Simulation summary

* ordered CdSe0.75S0.25 [Pmn2_1, no. 31], Au substitutional on Cd (Au_{Cd}): r2SCAN+rVV10, against HSE06's band edges acceptor CTL w.r.t. VBM 0.88 eV, depth ΔE of the deepest defect level from the closer of E_c and E_v 0.84 eV
* Mg3BN3 [P4/mmm], substitutional Zn on the B site: a hydrogen-like model (on r2SCAN's band mass) (remark: a hydrogen-like estimate) acceptor CTL w.r.t. VBM 0.06 eV, depth ΔE of the deepest defect level from the closer of E_c and E_v 0.06 eV
* Ag2GeO3 [P212121], interstitial F: r2SCAN, against HSE06's band edges acceptor CTL w.r.t. VBM 0.65 eV, depth ΔE of the deepest defect level from the closer of E_c and E_v 0.65 eV
* Bi2Ge2S5 [P-3m1, no. 164], Cd substitutional on Bi (Cd_{Bi}): a hydrogen-like model (on r2SCAN+rVV10's band mass) (remark: a hydrogen-like estimate) acceptor CTL w.r.t. VBM 0.00 eV, depth ΔE of the deepest defect level from the closer of E_c and E_v 0.00 eV
* Cs8LiZn10AsS16 [P1, no. 1], Na substitutional on Zn (Na_{Zn}): r2SCAN, against HSE06's band edges acceptor CTL w.r.t. VBM 1.17 eV, depth ΔE of the deepest defect level from the closer of E_c and E_v 1.17 eV
* MgZnTe2 [P-4m2], Au on Zn's site: r2SCAN+rVV10, against HSE06's band edges acceptor CTL w.r.t. VBM 0.88 eV, depth ΔE of the deepest defect level from the closer of E_c and E_v 0.88 eV
* monoclinic zinc diphosphide, Cu substitutional on Zn (Cu_{Zn}): r2SCAN, against HSE06's band edges acceptor CTL w.r.t. VBM 0.36 eV, depth ΔE of the deepest defect level from the closer of E_c and E_v 0.36 eV
* HgGa4P4Se [R3m, no. 160], Be substitutional on Ga (Be_{Ga}): a hydrogen-like model (on r2SCAN's band mass) (remark: a hydrogen-like estimate) acceptor CTL w.r.t. VBM 0.05 eV, depth ΔE of the deepest defect level from the closer of E_c and E_v 0.05 eV
* AgMg2InTe4 [I-42m], Co on In's site: r2SCAN+rVV10, against HSE06's band edges acceptor CTL w.r.t. VBM 0.53 eV, depth ΔE of the deepest defect level from the closer of E_c and E_v 0.53 eV, defect-related photoluminescence (PL) peak energy 1.39 eV, classical barrier for nonradiative carrier capture 3.68 eV
* copper(I) tetracyanoborate [P-43m, no. 215], native N interstitial (N_{i}): r2SCAN, against HSE06's band edges acceptor CTL w.r.t. VBM 2.02 eV, depth ΔE of the deepest defect level from the closer of E_c and E_v 2.02 eV